Task: estimate the GGA-PBEsol result for Al4Cu3Ru (space group Cmmm).
Answer: volume of the conventional unit cell (16 atoms) 207.3 Å³

Q: What does DFT-LDA give for MoN3NbZr (space group P6322)?
A: The volume of the conventional unit cell (12 atoms) is 128.1 Å³ and the volume per atom is 10.68 Å³.

Task: estimate the PBE+D3(BJ) result for Bi3SbTe6 (space group Cm).
Answer: volume of the conventional unit cell (20 atoms) 662.2 Å³

Task: estimate the GFN1-xTB (tight binding) result for Ge3Si (space group P63mc).
Answer: volume of the conventional unit cell 189.7 Å³, number of formula units Z 2 and volume per atom 23.71 Å³

Task: estimate the r²SCAN result for NaO2Sc (space group R-3m).
Answer: volume of the conventional unit cell (hexagonal axes, Z = 3) 169.5 Å³ and volume per atom 14.12 Å³

Q: What does DFT-LDA give for Hg4CdS5 (space group I-4m2)?
A: The volume of the conventional unit cell is 494.1 Å³ and the number of formula units Z is 2.

Task: estimate the PET-OMat-S (machine-learned potential) result for Mn4CuAgGa2 (space group Pm).
Answer: volume of the conventional unit cell 103.9 Å³ and number of atoms in the cell 8

Q: What does r²SCAN give for Br6TlV (space group C2/m)?
A: The volume of the conventional unit cell (Z = 2) is 537.7 Å³ and the volume per atom is 33.60 Å³.

Task: estimate the PBE+D3(BJ) result for Ge2S3Se (space group P3m1).
Answer: volume of the conventional unit cell 239.7 Å³ and number of formula units Z 2

Q: What does r²SCAN give for Cd5Tm2Zn2 (space group C2/m)?
A: The volume of the conventional unit cell is 371.0 Å³ and the number of formula units Z is 2.

Task: estimate the HSE result for F6NiPt (space group R-3).
Answer: volume of the conventional unit cell (hexagonal axes, Z = 3) 301.2 Å³

Q: What does GGA-PBEsol give for Al3AsPSb (space group P3m1)?
A: The volume of the conventional unit cell (Z = 2) is 287.7 Å³.